Compound & Symmetry & Case & Theory & Remark & Calculated Eg [eV] \\
\hline
CuCNSe & P63mc & - & DFT-HSE06 & - & 3.07 \\
CrVO4-type VInO4 & - & ε_biax = +3% in the (001) plane & rev-vdW-DF2 & - & 3.01 \\
Bi2EuNa3S6 & C2/m & - & DFT-HSE06 & doubtful & 0.75 \\
Ni3Si5P & Imm2 & - & DFT-r2SCAN & - & 0.00 \\
SnCuTb3Se7 & P63 & - & DFT-HSE06 & 4f levels left out & 1.97 \\
Ruddlesden-Popper Ba2ZrO4 & I4/mmm & -1.5% biaxial strain in the (001) plane & RS-DDH+SOC & - & 5.41 \\
Zn2AlBa12 & I4/m & - & DFT-HSE06 & - & 0.00 \\
Mn9P8O32 & P-1 & - & DFT-HSE06 & - & 0.52 \\